Q: What does r²SCAN give for hexagonal Hf9V4S (P63/mmc)?
A: The states at the Fermi level is 0.99 per eV per atom.

Task: estimate the r²SCAN result for Mg4CuGa5 (I4).
Answer: bulk modulus 54 GPa